rhombohedral YMn3Al3GaO12 [R-3]
functional: SevenNet-0 (machine-learned potential)
remark: not the ground state
cell volume (hexagonal axes): 584.0 Å³
number of formula units Z: 3

tetragonal NaSc7N7 (sodium scandium nitride) [P4/mmm]
functional: PBEsol
cell volume (15 atoms): 183.8 Å³

palladium thallium selenide (Pd<sub>3</sub>Tl<sub>2</sub>Se<sub>2</sub>) [No. 166]
functional: PET-OMAD-S (machine-learned potential)
conventional cell volume (hexagonal axes, Z = 3): 425.1 Å³
volume per atom: 20.24 Å³

palladium nickel germanide (PdNiGe<sub>2</sub>) [No. 31]
functional: PBEsol
unit cell volume (Z = 2): 116.3 Å³